Simulation summary

We ran DFT-r2SCAN on TiTa3C4 in Pm-3m, No. 221 and found that its specific heat c at T = 300 K is 0.234 J g⁻¹ K⁻¹ and its electronic heat capacity is 1.6 J/(mol K).
When Lu2Ru2O7 in Fd-3m is calculated with DFT-r2SCAN, the specific heat c at T = 300 K is 0.326 J g⁻¹ K⁻¹ and the electronic heat capacity is 1 J/(mol K).
When 1T-RhTe2 in P-3m1 is calculated with r²SCAN+rVV10, the specific heat c at T = 300 K is 0.208 J g⁻¹ K⁻¹ and the electronic heat capacity is 1.2 J/(mol K).
We ran DFT-r2SCAN on Gd2Ru2O7 in Fd-3m and found that its specific heat c at T = 300 K is 0.349 J g⁻¹ K⁻¹ and its electronic heat capacity is 1 J/(mol K).
We ran DFT-r2SCAN on Co7NiSi16 in Fm-3m, No. 225 and found that its specific heat c at T = 300 K is 0.561 J g⁻¹ K⁻¹ and its electronic heat capacity is 5 J/(mol K).
When YNiIn2 in Cmcm, No. 63 is calculated with DFT-r2SCAN, the specific heat c at T = 300 K is 0.264 J g⁻¹ K⁻¹ and the electronic heat capacity is 1.2 J/(mol K).
When Nb2SnC MAX phase in P63/mmc is calculated with DFT-r2SCAN, the specific heat c at T = 300 K is 0.275 J g⁻¹ K⁻¹ and the electronic heat capacity is 1.2 J/(mol K).
We ran DFT-r2SCAN on CsCl-type RuSi in Pm-3m, No. 221 and found that its specific heat c at T = 300 K is 0.348 J g⁻¹ K⁻¹ and its electronic heat capacity is 0.2 J/(mol K).
When hexagonal NbSi2 is calculated with DFT-r2SCAN, the specific heat c at T = 300 K is 0.443 J g⁻¹ K⁻¹ and the electronic heat capacity is 0.6 J/(mol K).
When TiP2 in Pnma, No. 62 is calculated with DFT-r2SCAN, the specific heat c at T = 300 K is 0.598 J g⁻¹ K⁻¹ and the electronic heat capacity is 0.6 J/(mol K).
We ran r²SCAN+rVV10 on hexagonal Sb2Te in P-3m1, No. 164 and found that its specific heat c at T = 300 K is 0.201 J g⁻¹ K⁻¹ and its electronic heat capacity is 0.3 J/(mol K).
When Nb5Pd4P4 in I4/m, No. 87 is calculated with DFT-r2SCAN, the specific heat c at T = 300 K is 0.299 J g⁻¹ K⁻¹ and the electronic heat capacity is 4 J/(mol K).